DFT results

formula  symmetry  case  theory  median mean free path of heat carriers [nm]  v$_{median}$ of heat-carrying phonons [km s⁻¹]  thermal-conductivity-weighted median phonon lifetime [ps]
tetragonal CdZnGe$_2$As$_4$  I$\bar{4}$  600 K  DFT-r2SCAN  100  2.3  42
Ca2PbAlF9  P-1  at 300 K  r2SCAN+rVV10  3.7  1.8  2.8
Cd2ZnTe3  Cc  at 300 K  r2SCAN+rVV10  170  1.7  92
monoclinic Ca$_6$S$_5$  C2/m  300 K  r2SCAN+rVV10  45  3.1  14